Calculated properties

When VMgLiO$_{4}$ (#24) is calculated with r2SCAN meta-GGA, the high-frequency dielectric constant is 3.08, the lowest optical phonon frequency at Γ is 98 cm⁻¹ and the top of the phonon spectrum at Γ with the LO–TO correction applied is 937 cm⁻¹. When Cs2SnP2 (Ibam) is calculated with r2SCAN meta-GGA, the high-frequency dielectric constant is 5.33. We ran r2SCAN meta-GGA on ScBiTe$_{3}$ (#12) and found that its high-frequency dielectric constant is 14.32. When HfTiO4 (I-4m2) is calculated with r2SCAN meta-GGA, the high-frequency dielectric constant is 4.94, the lowest optical phonon frequency at Γ is -131 cm⁻¹ and the top of the phonon spectrum at Γ with the LO–TO correction applied is 813 cm⁻¹.